Simulation summary

With r2SCAN + spin-orbit coupling, we obtain for Cs2RbVF6 (space group R-3m) a spin magnetization μ₀M of 0.12 T.
With r2SCAN+rVV10, we obtain for RbLiTlBi (space group R3m) a calculated Eg^dir of 1.03 eV and a calculated electronic band gap Eg with SOC included of 0.00 eV.
With r2SCAN + spin-orbit coupling, we obtain for CuMnBr6 (space group C2/m) a spin magnetization μ₀M of 0.11 T.
With r2SCAN + spin-orbit coupling, we obtain for Ag2CdSnTe2Se2 (space group Fmm2) (remark: The undoped crystal's own electrons and holes change the coefficient by 10 μV/K or more up to 10¹⁹ per cm³ at 300 K, up to 10²⁰ at 600 K and up to 10²⁰ at 900 K, and the second set's often at heavier doping and lower temperature too. Those values, of which some even have their sign reversed, hang on the gap, and on giving electrons and holes the same relaxation time. r2SCAN usually makes a gap too narrow. HSE06 gives these bands a gap of 0.35 eV) an undoped electrical conductivity over relaxation time along the a axis at 300 K of 0.77 ×10¹⁸ per Ω m s, an undoped electrical conductivity over relaxation time along the a axis at 600 K of 2.3 ×10¹⁸ per Ω m s, an undoped electrical conductivity over relaxation time along the a axis at 900 K of 4.8 ×10¹⁸ per Ω m s, a b-axis electrical conductivity per relaxation time σ/τ of the undoped material at 300 K of 0.35 ×10¹⁸ per Ω m s, a b-axis electrical conductivity per relaxation time σ/τ of the undoped material at 600 K of 1.2 ×10¹⁸ per Ω m s and a b-axis electrical conductivity per relaxation time σ/τ of the undoped material at 900 K of 2.4 ×10¹⁸ per Ω m s.
Calculations on a random mixed crystal of La0.5Y1.5O3 (space group Ia-3) with DFT-r2SCAN yield a ΔE_mix of 19.9 meV per atom, a ΔH_mix/[x(1 − x)] of 0.265 eV per shared site, a crystal density of 5.29 g/cm^3 and an excess volume relative to Vegard's law of 0.0 %.
With DFT-r2SCAN, we obtain for U2NpZrN4 (space group P2/m) a ρλ along the worst axis of 36.4 ×10⁻¹⁶ Ω m².
With DFT-r2SCAN, we obtain for Zr5N6(131) (space group C2/m) a vacuum work function of 2.60 eV.
Calculations on Ag2BeGeTe4 (space group I-42m) with DFT-HSE06 yield a calculated Eg^dir of 0.26 eV, a crystal density of 5.82 g/cm^3 and an E_compound − E_competing phases of 50 meV per atom.
With DFT-r2SCAN, we obtain for Cr5Si (space group Cmmm) a cell length a of 3.964 Å, a length of lattice vector b of 8.517 Å, a c of 3.992 Å, a crystal density of 7.098 g/cm^3 and a nearest-neighbor distance averaged over all atoms of 2.401 Å.
With DFT-HSE06, we obtain for La_{Zr}–Sr_{Zr} in monoclinic ZrO2 (remark: the host may rearrange around La_Zr–Sr_Zr(-1)) a metastable (-1/-2) CTL above the VBM of 2.23 eV and a metastable (-1/-2) CTL below the CBM of 2.97 eV.
With r2SCAN+rVV10, we obtain for La3YP4 (space group P2/c) a mean Bader atomic volume of lanthanum of 22.0 Å3, a mean Bader atomic volume of yttrium of 16.0 Å3 and a mean Bader atomic volume of phosphorus of 32.4 Å3.
Calculations on Sr2Au (space group Pnnm) (+2.4% biaxial strain in the (010) plane) with DFT-PBEsol yield a lowest optical-branch frequency at the BZ center (negative for an imaginary mode) of 27.52 cm-1.